First-principles data

Pd5Pt (space group P-6m2) by r2SCAN → magnetisation μ0M 0.31 T, DOS spin polarization at EF -65 %
Li3CeNp2S6 (space group C2/m) by r2SCAN → magnetisation μ0M 0.40 T
V3InSb5 (space group P6/mmm) by r2SCAN+rVV10 → magnetisation μ0M 0.026 T, DOS spin polarization at EF 21 %
CaUTaO6 (space group P-31c) by r2SCAN+U → magnetisation μ0M 0.090 T
TlCoTaS3 (space group P21/m) by r2SCAN → magnetisation μ0M 0.12 T, DOS spin polarization at EF -27 %
MnTa2Se2S4 (space group Cc) by r2SCAN+rVV10 → magnetisation μ0M 0.002 T, DOS spin polarization at EF -1 %
PbVF5 (space group I4/m) by r2SCAN+U → magnetisation μ0M 0.058 T
Sc6Sn2Sb (space group P-62m) by r2SCAN → magnetisation μ0M 0.31 T, DOS spin polarization at EF -43 %
K3MoF8 (space group C2/c) by r2SCAN+U → magnetisation μ0M 0.062 T
Cs3Np2OCl10 (space group C2/m) by r2SCAN+U → magnetisation μ0M 0.10 T
TiVFeRu (space group P4mm) by r2SCAN → magnetisation μ0M 0.17 T, DOS spin polarization at EF 39 %
Tl3Mo10O30 (space group C2/m) by r2SCAN+U → magnetisation μ0M 0.019 T